r²SCAN+rVV10 gives K₂Cu₂NpTe₄ in C2/m a hole mass (along b) of 0.32 m_e and a hole mass (at 2° from a) of 8.7 m_e.
r2SCAN meta-GGA gives Na₅PS₄Cl₂ in Amm2 a hole mass (along b) of 0.78 m_e, a hole mass (along c) of 2.7 m_e and a hole mass (along a) of 31 m_e.